compound	symmetry	case	theory	remark	result
monoclinic SrLaMgTaO6	Pc, monoclinic	-	r2SCAN meta-GGA	-	electron Fröhlich parameter αe 4.14; polaron binding energy for electrons 297 meV; electron polaron mass 5.7 m_0; average longitudinal optical (LO) phonon energy 67 meV
tetragonal ZrVGe	I4/mmm, tetragonal	neutral vanadium-site vacancy, V-rich limit	r2SCAN meta-GGA	-	formation energy before geometry optimization 2.48 eV; net moment change 2.3 Bohr magnetons
monoclinic PtIr2Te6	C2/m, monoclinic	-	r2SCAN+rVV10	-	plasma energy 2.87 eV; rms Fermi velocity ⟨v_F²⟩^(1/2) 4.86 ×10⁵ m/s; ρ0 × λ 31.6 ×10⁻¹⁶ Ω m²; lowest plasma frequency ωp 2.14 eV; ħω_p (max) 3.43 eV; resistivity scaling figure of merit ρλ for the best axis 23.2 ×10⁻¹⁶ Ω m²
Ti5Pd6Zn	Immm	-	r2SCAN meta-GGA	-	principal component of the electric field gradient at the zinc site -0.96 ×10²¹ V/m²; electric field gradient asymmetry η at the zinc nucleus 0.29; Zn quadrupolar coupling constant CQ (absolute value) 2.84 MHz; highest NQR transition frequency for Zn 0.838 MHz
rhombohedral BaMgPdGa	R3m, rhombohedral	-	r2SCAN meta-GGA	-	per-atom electron population of the occupied Ba(5p) states 6.0; centre of gravity of the occupied Ba 5p states with respect to the Fermi energy -14.28 eV; per-atom electron population of the occupied Pd(4d) states 9.5; centre of gravity of the occupied Pd 4d states with respect to the Fermi energy -3.07 eV; per-atom electron population of the occupied Ga(4s) states 1.5; centre of gravity of the occupied Ga 4s states with respect to the Fermi energy -6.26 eV
rhombohedral CuInSeS	R3m, rhombohedral	-	r2SCAN meta-GGA	-	plasma energy 1.16 eV; rms Fermi velocity ⟨v_F²⟩^(1/2) 2.63 ×10⁵ m/s; ρ0 × λ 107 ×10⁻¹⁶ Ω m²; lowest plasma frequency ωp 0.92 eV; ħω_p (max) 1.26 eV; resistivity scaling figure of merit ρλ for the best axis 89.0 ×10⁻¹⁶ Ω m²
monoclinic ordered Au3In0.5Al1.5	P21/m, monoclinic	-	r2SCAN meta-GGA	-	plasma energy 5.04 eV; rms Fermi velocity ⟨v_F²⟩^(1/2) 7.83 ×10⁵ m/s; ρ0 × λ 16.2 ×10⁻¹⁶ Ω m²; lowest plasma frequency ωp 4.08 eV; ħω_p (max) 5.51 eV; resistivity scaling figure of merit ρλ for the best axis 14.0 ×10⁻¹⁶ Ω m²
trigonal Rb2GdScS4	P-3m1, trigonal	-	HSE06 hybrid DFT	-	calculated direct band gap 3.02 eV
CsNaPuF6	P-31c	-	r2SCAN+U	-	mean Bader basin volume V_Bader of Cs 38.3 Å3; mean Bader basin volume V_Bader of Na 8.3 Å3; mean Bader basin volume V_Bader of Pu 16.8 Å3; mean Bader basin volume V_Bader of F 18.8 Å3
Pd(110)/monolayer Bi2Se3 contact	-	-	r2SCAN+rVV10 with HSE06 band edges	the sheet didn't stay whole; this method failed a lab check: a barrier's change between two contacts, against spectra	p-type Schottky barrier height 1.31 eV
triclinic WSb2O6	P-1, triclinic	-	r2SCAN meta-GGA	-	mean Bader basin volume V_Bader of W 8.9 Å3; mean Bader basin volume V_Bader of Sb 19.1 Å3; mean Bader basin volume V_Bader of O 13.6 Å3
orthorhombic Tl3RuO7	Pbam, orthorhombic	-	r2SCAN meta-GGA	-	calculated band gap 0.00 eV
monoclinic In3TiBr6	P21/c, monoclinic	-	r2SCAN+U+rVV10	-	formation energy per atom -0.99 eV/atom
tetragonal Ca2Rh5GaSi2	P4/mbm, tetragonal	-	r2SCAN meta-GGA	-	principal component of the electric field gradient at the calcium site 3.25 ×10²¹ V/m²; electric field gradient asymmetry η at the calcium nucleus 0.95; Ca quadrupolar coupling constant CQ (absolute value) 3.20 MHz; highest NQR transition frequency for Ca 0.621 MHz; principal component of the electric field gradient at the gallium site 5.36 ×10²¹ V/m²; electric field gradient asymmetry η at the gallium nucleus 0.00
trigonal Hf2ZrWN4	P3m1, trigonal	-	r2SCAN meta-GGA	-	formation energy per atom -1.37 eV/atom
tetragonal AgAl3As2Te2	P-4m2, tetragonal	-	HSE06 hybrid DFT	-	ε∞ 7.74; real part of the refractive index 2.78; double refraction 0.054; optical reflectivity at photon energies below Eg 0.222; electronic polarizability αe 34.7 Å³ per formula unit
orthorhombic CsTmZnSe3	Cmcm, orthorhombic	-	r2SCAN+rVV10	-	mean force-constant self-term for Cs 29 N/m; mean force-constant self-term for Tm 122 N/m; mean force-constant self-term for Zn 98 N/m; mean force-constant self-term for Se 105 N/m
CsRbTe	P4/nmm	-3% biaxial strain in the (001) plane	DFT (PBEsol)	-	V/N 51.5 Å³/atom
monoclinic Ba3Ca2Si2N6	C2/c, monoclinic	Si-site vacancy	r2SCAN with HSE06 band edges	-	(4+/2+) level relative to the valence band maximum 0.01 eV; (4+/2+) level's depth below the conduction band minimum 2.62 eV; (2+/+) level relative to the valence band maximum 1.52 eV; (2+/+) level's depth below the conduction band minimum 1.11 eV; (−/2−) level relative to the valence band maximum 2.13 eV; (−/2−) level's depth below the conduction band minimum 0.50 eV
Heusler MnCo2Si	Fm-3m	Na substituting for Si, 1 in 8	PET-OMat-S (machine-learned potential)	-	substitution energy E_sub 4.10 eV
(010) triclinic Mn3Sb4(N2H4)2(OH)2S8 surface	P-1, triclinic	Mn-terminated, with HS beneath	r2SCAN+rVV10	-	surface energy σ 0.55 J/m2
tetragonal Cr2SiO5	I41/amd, tetragonal	-	r2SCAN meta-GGA	-	formation energy per atom -2.65 eV/atom
AgBi6S9	C2/m	-	r2SCAN+rVV10	-	principal component of the electric field gradient at the silver site -11.0 ×10²¹ V/m²; electric field gradient asymmetry η at the silver nucleus 0.35
AgW/a-ZrO2 interface	-	-	r2SCAN with HSE06 band edges	a learned potential made the glass; doubtful	p-type Schottky barrier height 4.016 eV